r2SCAN gives trigonal beryllium zinc selenide (BeZnSe2) in P3m1, #156 a unit-cell volume (Z = 1) of 79.61 Å³.
Stillinger-Weber (force field) predicts that hexagonal cadmium sulphide (CdS) in P6_3mc, #186 has a cell volume V of 397.3 Å³, a number of formula units Z of 8 and a volume per atom of 24.83 Å³.
r2SCAN gives cubic Sc4As3Se in Pm-3m, #221 a cell volume (8 atoms) of 163.5 Å³ and a volume per atom of 20.44 Å³.
PBE gives mohite (dicopper tin trisulfide) a unit-cell volume of 494.6 Å³ and a number of atoms in the cell of 24.
r2SCAN predicts that CaLa in P4/nmm has a conventional cell volume of 164.3 Å³ and a number of atoms in the cell of 4.
r2SCAN predicts that La2Au4Ag3 in Fmmm has a unit cell volume of 778.1 Å³ and a number of formula units Z of 4.
rVV10 predicts that monoclinic Al2Li2S3Se in C2, #5 has a conventional cell volume of 333.0 Å³, a number of formula units Z of 2 and a volume per atom of 20.81 Å³.
r2SCAN predicts that antiperovskite CuFe3N has a cell volume V (Z = 1) of 54.45 Å³ and a volume per atom of 10.89 Å³.
PBEsol gives orthorhombic silver(I) telluride (Ag2Te) in Cmcm, #63 a unit-cell volume of 299.7 Å³ and a number of formula units Z of 4.
r2SCAN gives PtPd2Te6 in R-3 a unit cell volume (hexagonal axes) of 684.1 Å³ and a number of atoms in the cell of 27.
LDA gives monoclinic Al3GaN3Sb in Cm, #8 a cell volume V (Z = 2) of 243.6 Å³ and a volume per atom of 15.23 Å³.
r2SCANh predicts that tetragonal TiGa6ZnCu16B8S32 in P-4, #81 has a cell volume V of 1043 Å³ and a number of formula units Z of 1.